With r²SCAN, we obtain for beta1-divanadium hydride a formation energy per atom of -0.18 eV/atom.